In₂Cu₅Sr in Immm by r2SCAN meta-GGA → ρ 7.16 g/cm³
CuZr₄P in P4/mcc, (310) slab by r2SCAN meta-GGA → work function φ 3.6 eV
I-Cu2WS4 in I-42m, Co on Cu's site by r2SCAN+rVV10 with HSE06 band edges (remark: further charges may be stable) → zero-phonon line for electron capture in charge state +1 1.91 eV, Franck-Condon shift dFC for capture of an electron by a center of charge +1 0.07 eV, emission peak energy for radiative electron capture in charge state +1 1.85 eV, photoluminescence linewidth at 300 K for recombination of a conduction-band electron with the defect in charge state +1 0.14 eV
Pb3Cd3S5Se in P1, neutral S-on-Pb antisite (site 2 of 3), 24-atom cell, from the pure elements by HSE06 hybrid DFT (remark: doubtful: it includes the strain energy of another functional's geometry) → formation enthalpy 1.9 eV